La6Ir3Sn (space group P21/m) by r²SCAN => dNN(La–Ir) 2.81 Å, dNN(La–Sn) 3.31 Å
KNa4GeAs3 (space group Pnma) by r2SCAN+rVV10 => dNN(Ge–As) 2.33 Å, dNN(Na–As) 2.91 Å, dNN(K–As) 3.34 Å
Li3InF6 (space group No. 14) by r²SCAN => dNN(Li–F) 1.90 Å, dNN(In–F) 2.07 Å
Sc2FeCo3 (space group No. 194) by r²SCAN => NN Co–Co separation 2.43 Å, dNN(Fe–Co) 2.46 Å, dNN(Sc–Co) 2.83 Å